Mg2SnS3 (P-3m1) by HSE06 => calculated lowest direct bandgap 2.040 eV
Sn4CdSeTe4 (R3m) by HSE06 => calculated lowest direct bandgap 0.412 eV
sodium hydrogen selenide (P2_1/m) by HSE06 => calculated lowest direct bandgap 3.505 eV
Cd3Zn2STe4 (Imm2) by rMS-RPBEl => calculated lowest direct bandgap 0.916 eV
NaLi2N (I-4m2) by HSE06 => calculated lowest direct bandgap 1.114 eV
(1 0 0) In2GaPSb2 surface (I-4m2), slab thickness = 8.7 Å by HISS => calculated lowest direct bandgap 1.358 eV
ordered WS1.5Te0.5 (C2/m), sheet, 3L by r²SCAN+SOC => calculated lowest direct bandgap 1.322 eV
NaBC (P-6m2) by PBEsol => calculated lowest direct bandgap 0.796 eV